ScTa2Ru5B2 (Cmmm)
functional: r²SCAN
volume of the unit cell: 536.8 Å³
number of formula units Z: 4

ordered Bi2Se0.5S0.5 (Pc, monoclinic)
functional: MACE-MPA-0 (machine-learned potential)
remark: doubtful: it relaxed to a cell whose proportions differ from the given one's by over 8%
volume of the unit cell: 369.1 Å³
number of atoms in the cell: 12

layered LiVO2 (R-3m)
functional: r2SCAN+U
volume of the unit cell (hexagonal axes): 107.3 Å³
number of atoms in the cell: 12

alpha-Ga2O3 (R-3c)
functional: r²SCAN
volume of the unit cell (hexagonal axes, 30 atoms): 289.2 Å³

W2TiTa (Pmmm, orthorhombic)
functional: SevenNet-0 (machine-learned potential)
volume of the unit cell: 66.48 Å³
number of formula units Z: 1

ordered TiSi0.5Ge0.5 (Amm2, orthorhombic)
functional: optB88-vdW
volume of the unit cell (8 atoms): 125.5 Å³
volume per atom: 15.68 Å³

AlAgGeS4 (I-4, tetragonal)
functional: MACE-MPA-0 (machine-learned potential)
volume of the unit cell: 317.7 Å³
number of formula units Z: 2
volume per atom: 22.69 Å³

Y4N2SSe2 (C2/m)
functional: PBEsol
volume of the unit cell: 388.0 Å³
number of formula units Z: 2
volume per atom: 21.56 Å³

TaNi6Cd (P4/mmm)
functional: r2SCAN+rVV10
volume of the unit cell (8 atoms): 96.57 Å³

InRu2Pa (Fm-3m, cubic)
functional: PET-MAD-S 1.6 (machine-learned potential)
volume of the unit cell (Z = 4): 288.9 Å³

SnTaRh2 (I4/mmm, tetragonal)
functional: r²SCAN
volume of the unit cell (8 atoms): 128.6 Å³

Zr3Sr4O10 (I4/mmm, tetragonal)
functional: rigid-ion Morse (force field)
volume of the unit cell: 509.4 Å³
number of formula units Z: 2
volume per atom: 14.98 Å³